Simulation summary

AgBiNpS4 (Imma)
functional: r2SCAN+rVV10
magnitude of the Np spin magnetic moment with spin-orbit coupling: 2.79 Bohr magnetons

YbNi5Si3 (Pnma)
functional: DFT (r2SCAN)
magnitude of the Yb spin magnetic moment with spin-orbit coupling: 0.16 Bohr magnetons

PaMoO5 (C2/c)
functional: DFT (r2SCAN)
magnitude of the Mo spin magnetic moment with spin-orbit coupling: 0.45 Bohr magnetons

Na2TlFeF6 (R3)
functional: r2SCAN+U
magnitude of the Fe spin magnetic moment with spin-orbit coupling: 4.08 Bohr magnetons

Y3Au2Si3 (Cmcm)
functional: DFT (r2SCAN)
magnitude of the Y spin magnetic moment with spin-orbit coupling: 0.13 Bohr magnetons
spin contribution to the total magnetic moment with SOC: 1.05 μB per formula unit

NaNp2Cl8 (C2/m)
functional: r2SCAN+U
magnitude of the Np spin magnetic moment with spin-orbit coupling: 3.12 Bohr magnetons
spin contribution to the total magnetic moment with SOC: 6.75 μB per formula unit

PbInPuCl6 (P-31c)
functional: r2SCAN+rVV10
magnitude of the Pu spin magnetic moment with spin-orbit coupling: 4.55 Bohr magnetons
spin contribution to the total magnetic moment with SOC: 4.86 μB per formula unit

MnSn2Te3 (Pnma)
functional: r2SCAN+rVV10
magnitude of the Mn spin magnetic moment with spin-orbit coupling: 4.27 Bohr magnetons

Tl2PuSnSe4 (P2/m)
functional: r2SCAN+rVV10
magnitude of the Pu spin magnetic moment with spin-orbit coupling: 4.26 Bohr magnetons

CdRhNpO6 (P-31c)
functional: DFT (r2SCAN)
magnitude of the Rh spin magnetic moment with spin-orbit coupling: 0.41 Bohr magnetons
magnitude of the Np spin magnetic moment with spin-orbit coupling: 0.98 Bohr magnetons

CsReBr6 (C2/c)
functional: r2SCAN+rVV10
magnitude of the Re spin magnetic moment with spin-orbit coupling: 1.37 Bohr magnetons
spin contribution to the total magnetic moment with SOC: 1.95 μB per formula unit

Co2NiPt9 (P4/mmm)
functional: DFT (r2SCAN)
magnitude of the Co spin magnetic moment with spin-orbit coupling: 2.28 Bohr magnetons
magnitude of the Ni spin magnetic moment with spin-orbit coupling: 0.92 Bohr magnetons
magnitude of the Pt spin magnetic moment with spin-orbit coupling: 0.25 Bohr magnetons
spin contribution to the total magnetic moment with SOC: 7.45 μB per formula unit

K6PuBr8 (R-3)
functional: r2SCAN+rVV10
magnitude of the Pu spin magnetic moment with spin-orbit coupling: 5.37 Bohr magnetons
spin contribution to the total magnetic moment with SOC: 5.86 μB per formula unit

Cs2LiNiI6 (P-3m1)
functional: r2SCAN+U+rVV10
magnitude of the Ni spin magnetic moment with spin-orbit coupling: 1.45 Bohr magnetons

Y2TiAu3Al4 (P-4m2)
functional: DFT (r2SCAN)
magnitude of the Ti spin magnetic moment with spin-orbit coupling: 0.76 Bohr magnetons

Ag2PuBr6 (P21/c)
functional: r2SCAN+rVV10
magnitude of the Pu spin magnetic moment with spin-orbit coupling: 3.87 Bohr magnetons
spin contribution to the total magnetic moment with SOC: 3.86 μB per formula unit

Rb5CmO4 (Pmmn)
functional: r2SCAN+rVV10
magnitude of the Cm spin magnetic moment with spin-orbit coupling: 5.93 Bohr magnetons

CrRhIr3 (Cm)
functional: DFT (r2SCAN)
magnitude of the Rh spin magnetic moment with spin-orbit coupling: 0.15 Bohr magnetons
spin contribution to the total magnetic moment with SOC: 0.11 μB per formula unit

Cm (Fm-3m)
functional: DFT (r2SCAN)
magnitude of the Cm spin magnetic moment with spin-orbit coupling: 7.10 Bohr magnetons

Fr2TlCeF6 (Fm-3m)
functional: r2SCAN+U
magnitude of the Ce spin magnetic moment with spin-orbit coupling: 0.92 Bohr magnetons
spin contribution to the total magnetic moment with SOC: 0.99 μB per formula unit

BaBiPuO6 (P-31c)
functional: r2SCAN+U
magnitude of the Pu spin magnetic moment with spin-orbit coupling: 1.17 Bohr magnetons